Computed values

Formula, Symmetry, Case, Method, Remark, Result
L12 VPt3, -, at 600 kelvin, DFT-r2SCAN, -, median free path (heat carriers) 5.6 nm; median speed (heat carriers) 2.0 km/s; median lifetime (heat carriers) 3.1 ps
HfGaAl2, Fmmm, -, DFT-r2SCAN, -, density of states within about 0.4 eV of the Fermi level 0.280 states/eV per atom
BaCa2(CO3)2F2, Cmcm, Ba vacancy, r²SCAN with HSE06 band edges, further charges may be stable, emission width at 300 K (electron capture at charge -1) 0.81 eV
YNiBe2, R-3m, spin-orbit: if heavy, r²SCAN with the coupling to phonons, -, "Sommerfeld coefficient γ in r2SCAN, with any correction for spin-orbit coupling 6.44 mJ/(mol K²)"
Ac2CdTcO6, C2/m, -, DFT-r2SCAN, -, "sizes of spin moments (with spin-orbit coupling, Tc) 1.70 μB"
CaNiSi3, I4mm, -, DFT-r2SCAN, -, colour CIELAB (L*) 76; colour CIELAB (a*) 0.00; colour CIELAB (b*) -5; colour CIELAB (C*) 5
Nb2PtPd3, Pmm2, -, WC, -, density of states within about 0.2 eV of the Fermi level 0.629 states/eV per atom
amorphous Ca36Al33Si31 oxide, -, -, r²SCAN+rVV10, a learned potential made the glass, electronic dielectric constant 2.68; static dielectric constant 8.58
FePt3Sb8, P2/m, -, DFT-r2SCAN, -, log moment slope with log volume 3.75; hydrostatic bulk modulus 101 GPa
SrB2Se4, R-3, -, r²SCAN+rVV10, -, bulk modulus 28 GPa
K3Li2F6, Fmmm, -, DFT-r2SCAN, -, field gradient Vzz (Li) 0.02 ×10²¹ V/m²
KPu2F11, Ibam, -, r²SCAN+U, -, energy above hull 0.0 meV/atom; density 4.45 g/cm³